ZrTa2C2 (Immm)
functional: r2SCAN
unit cell volume (10 atoms): 139.5 Å³

rhombohedral sodium metaniobate (R3c)
functional: PBEsol
unit cell volume (hexagonal axes): 357.6 Å³
number of atoms in the cell: 30
volume per atom: 11.92 Å³

GeScInS4 (R3m)
functional: rVV10
unit cell volume (hexagonal axes, Z = 3): 476.1 Å³
volume per atom: 22.67 Å³

PrNiSn₃ (Cmcm)
functional: PBE
unit cell volume: 489.2 Å³
number of formula units Z: 4
volume per atom: 24.46 Å³